Calculated properties

Within rSCAN, In2Al3PSb4 [R3m, rhombohedral] is found to have a volume of the unit cell (hexagonal axes) of 892.3 Å³, a number of formula units Z of 3 and a volume per atom of 29.74 Å³.
Within r²SCAN, ZrTa4B10 [P-6m2, hexagonal] is found to have a volume of the unit cell of 147.8 Å³ and a number of atoms in the cell of 15.
Ga2LaYO6 [R32, rhombohedral] was studied in MACE-MPA-0 (machine-learned potential), where its volume of the unit cell (hexagonal axes) equals 353.5 Å³ and its number of atoms in the cell equals 30.
Within DFT-LDA, CsNbCl6 [F-43m] is found to have a volume of the unit cell of 882.5 Å³ and a number of formula units Z of 4.
Pd7SnGe2 [I4/mmm, tetragonal] was studied in r²SCAN, where its volume of the unit cell (Z = 2) equals 324.0 Å³.
Within SCAN, Co2ZnGe2 [P-3m1, trigonal] is found to have a volume of the unit cell of 65.27 Å³ and a number of atoms in the cell of 5.
Cs2NaGaCl6 [P4/mmm] was studied in PET-OMat-S (machine-learned potential), where its volume of the unit cell (10 atoms) equals 300.1 Å³ and its volume per atom equals 30.01 Å³.
K2BaNpSe4 [P2/m, monoclinic] was studied in r²SCAN+rVV10, where its volume of the unit cell equals 259.2 Å³ and its number of formula units Z equals 1.
La5Ag4Sn [P4/mmm] was studied in GGA-PBEsol, where its volume of the unit cell equals 268.8 Å³ and its number of atoms in the cell equals 10.
Within BLYP, BaCa2La [P4/mmm, tetragonal] (remark: doubtful: it relaxed to a cell whose proportions differ from the given one's by over 8%) is found to have a volume of the unit cell (Z = 1) of 179.3 Å³.
Sn3Si7 [R3m] was studied in GFN1-xTB (tight binding), where its volume of the unit cell (hexagonal axes) equals 749.1 Å³, its number of atoms in the cell equals 30 and its volume per atom equals 24.97 Å³.
Within r²SCAN+rVV10, In18As15S4 [R3] is found to have a volume of the unit cell (hexagonal axes, 111 atoms) of 3140 Å³.
Within r²SCANh, Ba3P3O10Cl [Pca21, orthorhombic] is found to have a volume of the unit cell (Z = 4) of 1131 Å³.
Within DFT-LDA, SiSSe [I-4m2, tetragonal] is found to have a volume of the unit cell (24 atoms) of 521.1 Å³.
Within r²SCAN, Al3O4F [Cc] is found to have a volume of the unit cell of 286.1 Å³ and a number of atoms in the cell of 32.
Bi3Sb2Se [Immm, orthorhombic] was studied in GGA-PBEsol, where its volume of the unit cell (12 atoms) equals 359.7 Å³.
MgIrRuCoC [Pmmm, orthorhombic] was studied in MACE-MPA-0 (machine-learned potential), where its volume of the unit cell equals 62.29 Å³, its number of atoms in the cell equals 5 and its volume per atom equals 12.46 Å³.
Within r²SCAN+rVV10, C8H18Br4Si2 [P-1] is found to have a volume of the unit cell of 386.6 Å³ and a number of atoms in the cell of 32.
magnesium silver antimonide (MgAgSb) [F-43m, cubic] was studied in GGA-PBEsol, where its volume of the unit cell (12 atoms) equals 271.0 Å³.
Cu2GeAs2 [I-42d, tetragonal] was studied in GGA-PBEsol, where its volume of the unit cell (Z = 4) equals 366.1 Å³ and its volume per atom equals 18.31 Å³.
Al2Te4O11 [P1, triclinic] was studied in r²SCAN+D4, where its volume of the unit cell (17 atoms) equals 275.4 Å³.
Within MS-PBEl, TiPdAl [P-62m] is found to have a volume of the unit cell of 141.1 Å³ and a number of formula units Z of 3.
Sr2ZrCl8 [P-1, triclinic] was studied in r²SCAN+rVV10, where its volume of the unit cell equals 619.3 Å³, its number of formula units Z equals 2 and its volume per atom equals 28.15 Å³.
Nb2Cd3Sb4 [P-43m, cubic] was studied in GGA-PBEsol, where its volume of the unit cell equals 255.8 Å³ and its number of formula units Z equals 1.
Within r²SCAN+U, MgNiZrO4 [P2/c, monoclinic] is found to have a volume of the unit cell of 751.8 Å³ and a number of atoms in the cell of 70.
Within r²SCAN, Gd2N [R-3m] is found to have a volume of the unit cell (hexagonal axes) of 198.5 Å³ and a number of atoms in the cell of 9.
Na2Pb6BiSbO12 [R-3, rhombohedral] was studied in GGA-PBE, where its volume of the unit cell (hexagonal axes, 66 atoms) equals 1073 Å³.
Hf2AlN MAX phase [P63/mmc] was studied in r²SCAN, where its volume of the unit cell equals 124.8 Å³, its number of formula units Z equals 2 and its volume per atom equals 15.60 Å³.
Within PET-OMat-S+D3(BJ) (machine-learned potential), B1 barium sulfide is found to have a volume of the unit cell of 260.8 Å³ and a number of formula units Z of 4.
Within r²SCAN, HfPd8 [I4/mmm, tetragonal] is found to have a volume of the unit cell of 275.9 Å³ and a number of formula units Z of 2.
Ba2Zn2OSe2F2 [I4/mmm, tetragonal] was studied in r²SCAN+D4, where its volume of the unit cell (18 atoms) equals 343.4 Å³.
Rb2NaTlF6 [Fm-3m, cubic] was studied in r²SCAN0, where its volume of the unit cell equals 668.8 Å³ and its number of atoms in the cell equals 40.